Within DFT (PBEsol), titanium phosphide (TiP) (space group #225) is found to have a unit-cell volume of 119.8 Å³ and a number of formula units Z of 4.